Simulation summary

Within DFT (PBE), ZrSi4C5 (space group I-4) is found to have a unit cell volume (20 atoms) of 230.9 Å³. RhCoO4 (space group P2/m, No. 10) was studied in vdW-DF2 (remark: doubtful), where its unit cell volume (6 atoms) equals 70.33 Å³. Within WC, Cu2WTi3 (space group P4/mmm, No. 123) is found to have a unit cell volume of 87.51 Å³ and a number of formula units Z of 1. Mn2FeB2 (space group P4/mbm) was studied in DFT (PBEsol), where its unit cell volume equals 84.38 Å³ and its number of atoms in the cell equals 10.